rVV10 gives CuAg7S4 (space group Cm) (remark: doubtful) an average distance d_avg from Cu to the 6 nearest atoms of 2.579 Å.